Computed values

* low-temperature chromic iodide, at 300 K: r2SCAN+U+rVV10 lattice thermal conductivity within one 100 nm grain (a) 2.4 W/(m K), lattice thermal conductivity within one 100 nm grain (b) 2.4 W/(m K), lattice thermal conductivity within one 100 nm grain (c) 0.43 W/(m K)
* Pt2NiGa (space group P4/mmm), +2.25% shear strain between [001] and [100]: hybrid DFT (HSE06) shear stress 2.107 GPa
* Li2Sr2PBi (space group P-6m2, #187): DFT (r2SCAN) hole mass (harmonic mean over directions) 0.253 m_e
* TiSnPtTe6 (space group Cm), -1.2% biaxial strain in the (010) plane: r2SCAN+rVV10 longest distance from Sn to its first shell of neighbours 2.946 Å, strain normal to the (010) plane 0.544 %